DFT results

Compound & Symmetry & Theory & Second-highest principal plasma energy divided by the highest & Solar absorptance of a flat surface [%] & Visible light transmission (VLT) at 200 nm film thickness [%] & LSPR quality factor −ε′/ε″ (λ = 555 nm) & Optical reflectivity at a wavelength of 555 nm [%] & Reflectance difference between polarizations at 555 nm [points] \\
\hline
Ti6Al2C & P-3m1 & r2SCAN meta-GGA & 0.57 & 45 & 0.00 & 0.00 & 50 & 5 \\